Simulation summary

Within DFT (r2SCAN), SrCo2NbN3 (space group No. 129) (remark: the magnetic order is undecided) is found to have a highest magnetic moment on any atom of 1.33 Bohr magnetons, a magnetisation μ0M of 0.31 T, a magnitude of the spin polarization at the Fermi level of 59 % and a FM stabilisation energy against the most favourable competing order of 3 meV per magnetic atom.
BaMg3SnN4 (space group No. 8) was studied in DFT (PBEsol), where its bulk modulus K equals 103 GPa.
InAl2GaP3Sb (space group Ima2) was studied in PBEsol+D3(BJ) (remark: doubtful: it includes the strain energy of another functional's geometry), where its energy per atom referenced to the Pm atomic arrangement equals -4.554 meV per atom.
Y3Rh9B2As (space group No. 164) was studied in DFT (r2SCAN), where its number of 4s electrons per arsenic atom in filled states equals 1.4, its occupied As 4s band centre relative to EF equals -13.04 eV, its number of 4p electrons per arsenic atom in filled states equals 3.3 and its occupied As 4p band centre relative to EF equals -5.30 eV.
The (112) surface of Sr2Pt4Al3Sn (space group No. 115) (terminated by Al over Pt) was studied in DFT (r2SCAN), where its outward relaxation of surface Al atoms relative to the slab center equals -0.36 Å.
Rb2Ge2S5 (space group No. 15) was studied in r²SCAN+rVV10, where its root-mean-square displacement of Rb along one axis at 298 K equals 0.180 Å, its root-mean-square displacement of Ge along one axis at 298 K equals 0.136 Å and its root-mean-square displacement of S along one axis at 298 K equals 0.160 Å.
Within DFT (r2SCAN), Mg2CuSi2 (space group C2/m) is found to have an EFG Vzz (Cu) of 1.94 ×10²¹ V/m², a copper electric field gradient (EFG) asymmetry parameter of 0.62, a Cu NQCC (absolute value) of 10.3 MHz and a highest NQR transition frequency for Cu of 5.48 MHz.
Within r²SCAN+rVV10, CaFeB (space group No. 129) is found to have an iron site moment of 1.15 Bohr magnetons and a boron site moment of -0.10 Bohr magnetons.
Within r²SCAN with HSE06 band edges, a Fe_{Sc} center in CaAgScS3 (space group No. 11) is found to have a free-to-bound emission linewidth at room temperature (electron capture in charge state 0) of 0.36 eV.
Within DFT (r2SCAN), Cd6GeO8 (space group No. 225) is found to have a formation energy from the elements of -1.38 eV per atom.
SrNi4As2 (space group No. 166) was studied in DFT (r2SCAN), where its As NQCC (absolute value) equals 52.4 MHz and its highest NQR transition frequency for As equals 26.2 MHz.
Ag2CdSiSe3S (space group No. 8) was studied in QSGW with the vertex, where its bandgap Eg (QSGW + vertex) equals 1.93 eV and its minimum vertical gap Eg,dir at the vertex-corrected QSGW level equals 2.04 eV.
Within DFT (r2SCAN), BaSr4Ga2 (space group No. 65) is found to have a mass per unit volume of 3.54 g/cm^3.
Ba4P2O (space group No. 64) was studied in hybrid DFT (HSE06), where its calculated bandgap equals 1.63 eV.
BaRhBiSb (space group No. 63) was studied in r²SCAN+rVV10, where its unscreened Drude plasma energy equals 3.10 eV, its lowest bare plasma energy over all polarisations equals 2.07 eV, its lowest plasmon energy equals 11.61 eV, its −ε′/ε″ (633 nm) equals 0.08, its solar absorptance of an opaque sample equals 48 % and its T_lum (film thickness 10 nm) equals 36 %.
Within DFT (r2SCAN), La2ScZrP4 (space group P2/m) is found to have a formation energy from the elements of -1.69 eV per atom.
La3PTe2 (space group Immm) was studied in r²SCAN+rVV10, where its occupied Te 5s band centre relative to EF equals -12.06 eV, its number of 5p electrons per tellurium atom in filled states equals 4.4 and its occupied Te 5p band centre relative to EF equals -3.80 eV.
Sr2Au (space group Pnnm) was studied in WC, where its DOS near EF (about ±0.2 eV) equals 0.588 states/eV per atom.
Within r²SCAN+rVV10, Hg3GaI (space group No. 1) is found to have a Fermi-level density of states g(EF) in the presence of SOC of 0.20 per eV per atom.
Na3Pb2PaSe6 (space group No. 12) was studied in r²SCAN+rVV10, where its calculated bandgap equals 1.45 eV.
Within DFT (r2SCAN), SrScPd2 (space group No. 123) is found to have a Sr 4d projected DOS at the Fermi level (states/eV per Sr atom) of 0.58, a Sc 3d projected DOS at the Fermi level (states/eV per Sc atom) of 0.86 and a Pd 4d projected DOS at the Fermi level (states/eV per Pd atom) of 0.12.
Within r²SCAN+rVV10, amorphous Al65Ta35 oxide (remark: a learned potential made the glass; this method failed its lab check; its conductivities tend to be low) is found to have a κ at room temperature in the Allen-Feldman model of 0.841 W m⁻¹ K⁻¹ and a thermal diffusivity a (T = 300 K) of 0.365 mm²/s.
Within hybrid DFT (HSE06), C13H14N6O3 (space group P-1) is found to have a calculated bandgap of 4.25 eV.
Within hybrid DFT (HSE06), the (10-11) surface of CdZr4(PO4)6 (space group No. 148) (terminated by O over O, P, O, O and Zr, from the bulk band edges) is found to have a VBM depth below vacuum of 9.86 eV.